Simulation summary

When Bi3CaS6 [P2_1/m] is calculated with r²SCAN+rVV10, the elastic modulus c11 is 79.9 GPa, the elastic modulus c12 is 29.5 GPa, the elastic modulus c13 is 34.2 GPa, the elastic modulus c22 is 94.3 GPa, the elastic modulus c23 is 25.1 GPa and the elastic modulus c33 is 59.9 GPa.
When AlN2STi4 [P-6m2] is calculated with DFT-r2SCAN, the occupation n_3p per S atom is 4.6 and the band center ε_3p − EF of occupied S states is -5.70 eV.
When LaMoRuP2 [I-4m2] is calculated with DFT-r2SCAN, the 450 nm reflectance is 48 %, the 550 nm reflectance is 46 %, the 633 nm reflectance is 46 % and the 650 nm reflectance is 46 %.
When Ga2GdLaNi4 [P-6m2] is calculated with DFT-r2SCAN, the electronic DOS in a window of about ±0.2 eV centered on the Fermi energy is 0.591 states/eV per atom, the spin polarization near EF is 2.55 % and the largest atomic spin magnetic moment is 6.831 Bohr magnetons.
When BiGaIn4P4 [Imm2] is calculated with GFN1-xTB (tight binding) (remark: without LO-TO splitting), the ω_max(Γ) is 337 1/cm.
We ran DFT-r2SCAN on CoMgSi [P4/nmm] and found that its nearest-neighbour bond length d(Co–Si) is 2.28 Å and its nearest-neighbour bond length d(Mg–Co) is 2.75 Å.
We ran DFT-PBEsol on Mo10Si6C [P-31m] and found that its formation enthalpy is -0.41 eV atom⁻¹.
When 47HfO<sub>2</sub>–31SiO<sub>2</sub>–13ZrO<sub>2</sub>–9MgO glass (mol%) is calculated with r²SCAN+rVV10 (remark: a learned potential made the glass), the κ_min (Cahill-Pohl, 300 K) is 0.97 W/(m·K), the high-temperature limit of the Cahill-Pohl minimum thermal conductivity is 1.1 W/(m·K), the compressional wave velocity is 5.00 km s⁻¹ and the transverse sound velocity is 2.71 km s⁻¹.